Calculated properties

Compound	Space group	Theory	Effective hole mass 25° away from the [110] direction [m₀]	Effective hole mass 8° away from the [11̄0] direction [m₀]
C₁₅H₁₆F₃NO₄	P1̄	r2SCAN+rVV10	2.2	5.8